Simulation summary

compound; space group; system; method; remark; result; experiment
cubic K4U3NbO12; Im-3m; -; r²SCAN+U shifted to the HSE06 gap; -; "onset of direct absorption at 10 per μm 4.82 eV; direct absorption at 589 nm 0.00 per μm; efficiency of an ideal solar cell 0.5 μm thick by direct absorption 0.1 %"; -
hexagonal Mg2RuGa; P63/mmc; -; DFT-PBEsol; without LO-TO splitting; highest zone-center phonon frequency 312 cm⁻¹; -
trigonal In3Se4; P-3m1; -; DFT-r2SCAN; -; calculated band gap 0.30 eV; In3Se4 (phase not stated): optical gap 0.55 eV (approximate, self-doped n-type)
rhombohedral AgSb(SO4)2; R-3; negative charge carriers (e⁻); HSE06+SOC; -; "Seebeck coefficient at 900 K (doping 1e+18 per cm³) -628 μV/K; Seebeck coefficient at 900 K (doping 1e+19 per cm³) -431 μV/K; Seebeck coefficient at 900 K (doping 1e+20 per cm³) -241 μV/K; Seebeck coefficient at 900 K (doping 1e+21 per cm³) -88 μV/K"; -